{"compound": "V2PdN", "space_group": "R3m", "method": "r²SCAN", "plasma frequency [eV]": 3.83, "Fermi-surface rms average of v_F [×10⁵ m/s]": 3.38, "ρ_0 × λ [×10⁻¹⁶ Ω m²]": 11.8, "minimum plasma frequency [eV]": 3.02, "max. plasma freq. [eV]": 4.17, "ρλ along the most favorable axis [×10⁻¹⁶ Ω m²]": 10.1}
{"compound": "BiTiSe2", "space_group": "P2/c", "method": "r²SCAN", "atomic volume [Å^3/atom]": 24.8}
{"compound": "Mg2Ga2Te5", "space_group": "P-3m1", "system": "at 300 kelvin", "method": "r2SCAN+rVV10", "Λ_median of heat-carrying phonons [nm]": 21, "κ-weighted median phonon speed [km/s]": 1.7, "median relaxation time of heat-carrying phonons [ps]": 13}
{"compound": "Sc2(CO3)3", "space_group": "I213", "method": "HSE", "calculated minimum direct band gap [eV]": 6.59, "calculated electronic band gap E_g with SOC included [eV]": 6.58}